Simulation summary

| Crystal | Symmetry | Case | Method | Result |
|---|---|---|---|---|
| trigonal F2O6PdS2 | P-3, #147 | at 300 kelvin | r2SCAN+rVV10 | 90% thermal conductivity accumulation frequency 124 cm⁻¹ |
| orthorhombic EuHfS3 | Pnma, #62 | at 600 kelvin | r²SCAN | 50% thermal conductivity accumulation frequency 45 cm⁻¹; 90% thermal conductivity accumulation frequency 127 cm⁻¹ |
| monoclinic O3SnTi | P2_1/m, #11 | at 300 kelvin | r2SCAN+rVV10 | 50% thermal conductivity accumulation frequency 54 cm⁻¹; 90% thermal conductivity accumulation frequency 311 cm⁻¹ |
| monoclinic SeSn | P2_1/m, #11 | at 300 kelvin | r2SCAN+rVV10 | 50% thermal conductivity accumulation frequency 43 cm⁻¹; 90% thermal conductivity accumulation frequency 127 cm⁻¹ |
| NaSi3BO8 | P-1 | at 300 K | r²SCAN | 50% thermal conductivity accumulation frequency 67 cm⁻¹; 90% thermal conductivity accumulation frequency 381 cm⁻¹ |
| CoGaCrO4 | P4122 | at 600 K | r2SCAN+U | 50% thermal conductivity accumulation frequency 68 cm⁻¹; 90% thermal conductivity accumulation frequency 128 cm⁻¹ |
| NiCO3 | R-3c | at 600 K | r2SCAN+U | 50% thermal conductivity accumulation frequency 118 cm⁻¹; 90% thermal conductivity accumulation frequency 259 cm⁻¹ |
| orthorhombic Cs2CuNbSe4 | Fddd, #70 | at 300 kelvin | r2SCAN+rVV10 | 50% thermal conductivity accumulation frequency 29 cm⁻¹; 90% thermal conductivity accumulation frequency 101 cm⁻¹ |
| orthorhombic S3Tb2 | Pnma, #62 | at 600 kelvin | r²SCAN | 50% thermal conductivity accumulation frequency 51 cm⁻¹; 90% thermal conductivity accumulation frequency 120 cm⁻¹ |
| orthorhombic NaO8Ta3 | Ibam, #72 | at 300 kelvin | r²SCAN | 50% thermal conductivity accumulation frequency 81 cm⁻¹; 90% thermal conductivity accumulation frequency 474 cm⁻¹ |
| Cs2SnAs2O6 | P-3m1 | at 300 K | r²SCAN | 50% thermal conductivity accumulation frequency 81 cm⁻¹; 90% thermal conductivity accumulation frequency 257 cm⁻¹ |
| hexagonal AlInO3 | P6_3/mmc, #194 | at 600 kelvin | r²SCAN | 50% thermal conductivity accumulation frequency 95 cm⁻¹; 90% thermal conductivity accumulation frequency 310 cm⁻¹ |